First-principles data

Q: What does r2SCAN+rVV10 give for HgIn2GeAs4 (I-42m, #121)?
A: The r2SCAN BTE mean free path Λ_50 at 50% thermal conductivity accumulation at room temperature is 56.8 nm and the 4ph scattering rate Γ_4ph normalised by the total rate for heat-carrying modes at room temperature (BTE with r2SCAN force constants) is 25.2 %.

Task: estimate the r2SCAN result for SrW4O12 (Im-3m).
Answer: r2SCAN BTE mean free path Λ_50 at 50% thermal conductivity accumulation at room temperature 34.7 nm and 4ph scattering rate Γ_4ph normalised by the total rate for heat-carrying modes at room temperature (BTE with r2SCAN force constants) 8.3 %